DFT results

| Crystal | Case | Method | Remark | Enthalpy of solution at saturation [eV] | ΔV on adding the solute [Å³ per solute atom] |
|---|---|---|---|---|---|
| D03 triiron silicide | dilute-limit P incorporation | DFT-r2SCAN | it replaces Si | 0.52 | -1.6 |